Calculated properties

| crystal | symmetry | method | result |
|---|---|---|---|
| AlInBi4Se8 | P2/m | SG4 | volume of the unit cell 357.7 Å³; number of atoms in the cell 14 |
| intermetallic TiNi2Cu | Pmmn | r²SCAN | conventional cell volume 94.96 Å³; number of atoms in the cell 8 |
| C1 La1 Mo2 Si2 | P4/mmm | r²SCAN | cell volume V (6 atoms) 98.32 Å³; volume per atom 16.39 Å³ |
| intermetallic TaTi2Ru | P4/mmm | rev-vdW-DF2 | cell volume V (4 atoms) 63.40 Å³; volume per atom 15.85 Å³ |
| intermetallic Pd5PtCu2 | I4/mmm | PET-OMat-S (machine-learned potential) | unit cell volume 232.4 Å³; number of atoms in the cell 16 |
| intermetallic Hf2Co3Ga4 | Fmmm | r²SCAN | unit-cell volume 522.0 Å³; number of formula units Z 4 |
| MgCdVO4 (magnesium cadmium vanadium oxide) | Cm | MACE-MPA-0 (machine-learned potential) | unit cell volume (Z = 2) 181.5 Å³; volume per atom 12.96 Å³ |
| B2 YIr | Pm-3m | r²SCANh | cell volume 39.78 Å³; number of formula units Z 1 |